r2SCAN run on SrAgSi (I-4m2) finished: daylight through a 10 nm film = 38 %, width of hyperbolic range = 0.00 eV, mean interband ε2 from 800 to 2500 nm = 29
r2SCAN run on Cd2MnS3 (Cm) finished: mean Bader charge (Cd) = 0.94 e, mean Bader charge (Mn) = 1.24 e, mean Bader charge (S) = -1.04 e
HSE06 run on GeO6Te2 (P21/c), Al-for-Ge substitution (Al_{Ge}) finished: transition level above valence band (0/-1) = 0.79 eV, transition level below conduction band (0/-1) = 4.59 eV
r2SCAN run on B4Os4Th (P42/n), temperature: 300, doping: 20 finished: computed band gap with spin-orbit coupling, negative for an overlap = -0.02 eV
SevenNet-0 (machine-learned potential) run on Ca2MnRh3 (R-3m) finished: energy of formation = -0.4 eV per atom
r2SCAN+rVV10 run on Ag(111)/GaSb(111)A (remark: this method failed a lab check: work of separation) finished: work of separation = 1.17 J/m²
r2SCAN run on NSc3 (P-3m1) finished: energy of formation = -1.1 eV per atom
PBEsol+DMFT run on PdS6Ta2 (C2/m), Cl-for-S substitution (Cl_{S}) (site 2 of 3), 1 in 18 finished: largest lasting moment of a d shell in the paramagnet = 0.035 μB, largest instantaneous moment of a d shell = 0.853 μB
r2SCAN run on Ca2InRh2 (Immm) finished: states at the Fermi level = 0.34 per eV per atom
r2SCAN run on GaNi3Ta2 (P63/mmc) finished: electrons per atom (filled shells, Ga 4p) = 2.7, band centre from the Fermi level (filled shells, Ga 4p) = -3.89 eV
r2SCAN + SOC run on Ba3In2WO9 (P-3m1), electrons finished: Seebeck coefficient at 900 K (doping 1e+18 per cm³) = -813 μV/K, Seebeck coefficient at 900 K (doping 1e+19 per cm³) = -615 μV/K, Seebeck coefficient at 900 K (doping 1e+20 per cm³) = -416 μV/K, Seebeck coefficient at 900 K (doping 1e+21 per cm³) = -213 μV/K
r2SCAN + SOC run on BiInS2 (C2/m), holes (remark: The undoped crystal's own electrons and holes change the coefficient by 10 μV/K or more up to 10²⁰ per cm³ at 300 K, up to 10²⁰ at 600 K and up to 10²⁰ at 900 K, and the second set's often at heavier doping and lower temperature too. Those values hang on the overlap, and on giving electrons and holes the same relaxation time. r2SCAN can close a real gap. HSE06 gives these bands no gap) finished: Seebeck coefficient at 600 K (doping 1e+18 per cm³) = 20 μV/K, Seebeck coefficient at 600 K (doping 1e+19 per cm³) = 21 μV/K, Seebeck coefficient at 600 K (doping 1e+20 per cm³) = 27 μV/K, Seebeck coefficient at 600 K (doping 1e+21 per cm³) = 15 μV/K
HSE06 run on half-Heusler AuSnY (F-43m) finished: computed band gap = 0.2 eV
HSE06 run on Ag2CdI4 (silver cadmium iodide) (I-42m) finished: computed least direct gap = 2.82 eV, computed band gap with spin-orbit coupling = 2.52 eV
r2SCAN run on BeLa3LuS7 (P63), at 600 K finished: lattice thermal conductivity within one 100 nm grain (a) = 0.71 W/(m K), lattice thermal conductivity within one 100 nm grain (b) = 0.71 W/(m K), lattice thermal conductivity within one 100 nm grain (c) = 1.2 W/(m K)
r2SCAN run on Ti2Sn (P63/mmc), +1.2% shear strain between [1-100] and [0001] finished: computed band gap = 0.0 eV